Computed values

| Crystal | Symmetry | System | Functional | Remark | Result |
|---|---|---|---|---|---|
| Cs<sub>2</sub>TiF<sub>6</sub> (caesium hexafluorotitanate) | Fm-3m | holes | r²SCAN + SOC | The holes are so heavy that they may hop rather than move in bands, which the calculation assumes | Seebeck coefficient at 600 K (doping 1e+18 per cm³) 920 μV/K; Seebeck coefficient at 600 K (doping 1e+19 per cm³) 722 μV/K; Seebeck coefficient at 600 K (doping 1e+20 per cm³) 523 μV/K; Seebeck coefficient at 600 K (doping 1e+21 per cm³) 324 μV/K |
| Zn2GeTe4 | I-42m | holes | r²SCAN + SOC | The undoped crystal's own electrons and holes change the coefficient by 10 μV/K or more up to 10¹⁸ per cm³ at 600 K and up to 10¹⁹ at 900 K, and the second set's often at heavier doping and lower temperature too. Those values hang on the gap, and on giving electrons and holes the same relaxation time. r2SCAN usually makes a gap too narrow. HSE06 gives these bands a gap of 0.88 eV | Seebeck coefficient at 600 K (doping 1e+18 per cm³) 462 μV/K; Seebeck coefficient at 600 K (doping 1e+19 per cm³) 382 μV/K; Seebeck coefficient at 600 K (doping 1e+20 per cm³) 197 μV/K; Seebeck coefficient at 600 K (doping 1e+21 per cm³) 68 μV/K |
| BiCuMo<sub>2</sub>O<sub>8</sub> | P1 | conduction-band electrons | r²SCAN + SOC | The undoped crystal's own electrons and holes change the coefficient by 10 μV/K or more up to 10¹⁸ per cm³ at 600 K and up to 10¹⁹ at 900 K, and the second set's often at heavier doping and lower temperature too. Those values hang on the gap, and on giving electrons and holes the same relaxation time. r2SCAN usually makes a gap too narrow. HSE06 gives these bands a gap of 1.65 eV | Seebeck coefficient at 600 K (doping 1e+18 per cm³) -738 μV/K; Seebeck coefficient at 600 K (doping 1e+19 per cm³) -557 μV/K; Seebeck coefficient at 600 K (doping 1e+20 per cm³) -360 μV/K; Seebeck coefficient at 600 K (doping 1e+21 per cm³) -173 μV/K |
| B<sub>12</sub>H<sub>12</sub>IK<sub>3</sub> | R-3m | holes | r²SCAN + SOC | - | Seebeck coefficient at 600 K (doping 1e+18 per cm³) 749 μV/K; Seebeck coefficient at 600 K (doping 1e+19 per cm³) 551 μV/K; Seebeck coefficient at 600 K (doping 1e+20 per cm³) 352 μV/K; Seebeck coefficient at 600 K (doping 1e+21 per cm³) 151 μV/K |
| CaGa<sub>2</sub>O<sub>6</sub>Sn | R-3 | conduction-band electrons | r²SCAN + SOC | - | Seebeck coefficient at 600 K (doping 1e+18 per cm³) -455 μV/K; Seebeck coefficient at 600 K (doping 1e+19 per cm³) -261 μV/K; Seebeck coefficient at 600 K (doping 1e+20 per cm³) -98 μV/K |
| Ag4Hg3Sn2Se9 | P1 | electrons | r²SCAN + SOC | The undoped crystal's own electrons and holes change the coefficient by 10 μV/K or more up to 10¹⁸ per cm³ at 900 K, and the second set's often at heavier doping and lower temperature too. Those values hang on the gap, and on giving electrons and holes the same relaxation time. r2SCAN usually makes a gap too narrow. HSE06 gives these bands a gap of 0.95 eV | Seebeck coefficient at 600 K (doping 1e+18 per cm³) -341 μV/K; Seebeck coefficient at 600 K (doping 1e+19 per cm³) -168 μV/K; Seebeck coefficient at 600 K (doping 1e+20 per cm³) -57 μV/K |
| tialite (aluminium titanate) | - | holes | HSE06 + SOC | - | Seebeck coefficient at 600 K (doping 1e+18 per cm³) 624 μV/K; Seebeck coefficient at 600 K (doping 1e+19 per cm³) 427 μV/K; Seebeck coefficient at 600 K (doping 1e+20 per cm³) 239 μV/K; Seebeck coefficient at 600 K (doping 1e+21 per cm³) 115 μV/K |
| alpha-vanadia | Pmmn | holes | HSE06 + SOC | - | Seebeck coefficient at 600 K (doping 1e+18 per cm³) 785 μV/K; Seebeck coefficient at 600 K (doping 1e+19 per cm³) 587 μV/K; Seebeck coefficient at 600 K (doping 1e+20 per cm³) 389 μV/K; Seebeck coefficient at 600 K (doping 1e+21 per cm³) 200 μV/K |
| C14H26CdN2O12 | P-1 | electrons | r²SCAN + SOC | The electrons are so heavy that they may hop rather than move in bands, which the calculation assumes | Seebeck coefficient at 600 K (doping 1e+18 per cm³) -723 μV/K; Seebeck coefficient at 600 K (doping 1e+19 per cm³) -525 μV/K; Seebeck coefficient at 600 K (doping 1e+20 per cm³) -325 μV/K; Seebeck coefficient at 600 K (doping 1e+21 per cm³) -111 μV/K |
| La3BiO6 | R-3 | electrons | HSE06 + SOC | The electrons are so heavy that they may hop rather than move in bands, which the calculation assumes | Seebeck coefficient at 600 K (doping 1e+18 per cm³) -753 μV/K; Seebeck coefficient at 600 K (doping 1e+19 per cm³) -554 μV/K; Seebeck coefficient at 600 K (doping 1e+20 per cm³) -355 μV/K; Seebeck coefficient at 600 K (doping 1e+21 per cm³) -144 μV/K |
| La<sub>3</sub>O<sub>3</sub>Sb | C2/m | holes | HSE06 + SOC | - | Seebeck coefficient at 600 K (doping 1e+18 per cm³) 632 μV/K; Seebeck coefficient at 600 K (doping 1e+19 per cm³) 434 μV/K; Seebeck coefficient at 600 K (doping 1e+20 per cm³) 242 μV/K; Seebeck coefficient at 600 K (doping 1e+21 per cm³) 63 μV/K |
| Zn(NH3)CO3 | Pna21 | electrons | HSE06 + SOC | - | Seebeck coefficient at 600 K (doping 1e+18 per cm³) -522 μV/K; Seebeck coefficient at 600 K (doping 1e+19 per cm³) -326 μV/K; Seebeck coefficient at 600 K (doping 1e+20 per cm³) -145 μV/K |